Calculated properties

monoclinic Ag2HgSiSeS3 [Cm, monoclinic] / r²SCANh / static dielectric constant κ: 12.7
o-HfO2(110) slab [Pca21, orthorhombic], top layer 2 O, then O, from the bulk band edges / HSE06 hybrid DFT / CBM depth below vacuum: 0.94 eV; vs experiment: HfO2 (phase not stated): surface electron affinity 2.5 eV
tetragonal La2ZnAl7 [P4mm, tetragonal] / r2SCAN meta-GGA / atomic volume: 20.8 A^3/atom
monoclinic Ti6CN2 [C2/m, monoclinic] / r2SCAN meta-GGA / calculated energy band gap: 0.00 eV